zinc-blende ZnS (space group F-43m) was studied in DFT (PBEsol), where its volume of the unit cell equals 153.8 Å³, its number of formula units Z equals 4 and its volume per atom equals 19.23 Å³.

Within DFT (PBEsol), Nb2Ti3N5 (space group Immm) is found to have a volume of the unit cell of 196.0 Å³ and a number of atoms in the cell of 20.

Within r2SCANh, SrMg7Al16Ge8N32 (space group I-42m) is found to have a volume of the unit cell (Z = 2) of 1428 Å³ and a volume per atom of 11.16 Å³.

Within r2SCAN+U, MnPdO4 (space group P2_1/c) is found to have a volume of the unit cell of 252.5 Å³ and a number of atoms in the cell of 24.

hexagonal TaB2 was studied in HSE06 hybrid DFT, where its volume of the unit cell equals 27.21 Å³ and its number of atoms in the cell equals 3.

Ba3ZrNb2O9 (space group Cmmm) was studied in r2SCAN meta-GGA, where its volume of the unit cell (30 atoms) equals 424.1 Å³.

MoWSi2O8 (space group Immm) was studied in PET-OMat-S (machine-learned potential), where its volume of the unit cell equals 240.8 Å³, its number of atoms in the cell equals 24 and its volume per atom equals 10.04 Å³.

Within r2SCAN meta-GGA, Ac4AsPH4Br2 (space group C2/m) is found to have a volume of the unit cell of 548.5 Å³ and a number of formula units Z of 2.

Within DFT (PBEsol), TaCu (space group C2/m) is found to have a volume of the unit cell of 299.4 Å³ and a number of atoms in the cell of 20.

Within r2SCAN meta-GGA, Gd6ZnSi2S14 (space group P3) is found to have a volume of the unit cell (Z = 1) of 486.9 Å³.

Ni2Sb3P (space group Pm) was studied in r2SCAN meta-GGA, where its volume of the unit cell equals 115.3 Å³ and its number of formula units Z equals 1.

Within DFT-LDA, Ni2CuSn (space group P4/mmm) is found to have a volume of the unit cell of 49.46 Å³ and a number of formula units Z of 1.

V12Cr (space group I4/m) was studied in DFT (PBE), where its volume of the unit cell equals 345.3 Å³ and its number of formula units Z equals 2.

Within DFT (PBEsol), LiGaSi2O6 clinopyroxene (space group C2/c) is found to have a volume of the unit cell of 408.7 Å³ and a number of atoms in the cell of 40.

Within r2SCAN meta-GGA, TiTaVIr3Ge2Bi (space group Cm) is found to have a volume of the unit cell of 328.0 Å³ and a number of formula units Z of 2.

Ba6Ni5O15 (space group R32) was studied in r2SCAN meta-GGA, where its volume of the unit cell (hexagonal axes) equals 1087 Å³, its number of atoms in the cell equals 78 and its volume per atom equals 13.93 Å³.